Compound; Space group; Method; Remark; Result
ordered InSb0.5As0.5; P-4m2, no. 115; DFT-PBE; -; "unit cell volume 131.9 Å³; number of atoms in the cell 4"
KCdSbBr6; P312, no. 149; PBEsol+D3(BJ); -; unit cell volume (9 atoms) 291.9 Å³
NbPt2S3Se3; P3m1, no. 156; vdW-DF3-opt2; -; "unit cell volume (9 atoms) 180.4 Å³; volume per atom 20.05 Å³"
RaCaBr4; C2/m; r2SCAN+D4; -; "unit cell volume 421.5 Å³; number of atoms in the cell 12"
Mo3Al; Cmcm, no. 63; EAM (force field); -; "unit cell volume 258.5 Å³; number of formula units Z 4"
vacancy-ordered double perovskite Rb2SnCl6; Fm-3m, no. 225; DFT-r2SCAN; -; "unit cell volume 1050 Å³; number of atoms in the cell 36; volume per atom 29.17 Å³"
MgAg2Zn2Ga2; C2/m; DFT-r2SCAN; -; unit cell volume (Z = 2) 234.1 Å³
MoP; P63/mmc, no. 194; optB88-vdW; doubtful: it relaxed to a cell whose proportions differ from the given one's by over 8%; "unit cell volume 60.59 Å³; number of formula units Z 2; volume per atom 15.15 Å³"
NbIr3Al2; P4/mmm; DFT-r2SCAN; -; unit cell volume (6 atoms) 85.26 Å³
NbTiN2; P-6m2, no. 187; DFT-r2SCAN; -; "unit cell volume 41.27 Å³; number of formula units Z 1"
LiGaGe; P63mc, no. 186; MACE-MPA-0 (machine-learned potential); -; "unit cell volume 105.7 Å³; number of atoms in the cell 6"
Pb4S3Se; R-3m, no. 166; optB88-vdW; -; "unit cell volume (hexagonal axes) 679.7 Å³; number of formula units Z 3; volume per atom 28.32 Å³"
Ru2CuAl9; P-3m1, no. 164; HSE12s; -; "unit cell volume 171.1 Å³; number of atoms in the cell 12; volume per atom 14.26 Å³"
ZrRhPdCo; Pmmm, no. 47; DFT-r2SCAN; -; "unit cell volume 60.31 Å³; number of atoms in the cell 4"
scacchite (MnCl2); -; DFT-r2SCAN; -; unit cell volume (hexagonal axes, 9 atoms) 214.4 Å³
Sn2Si3; C2/m, no. 12; r2SCANh; -; "unit cell volume 503.6 Å³; number of formula units Z 4; volume per atom 25.18 Å³"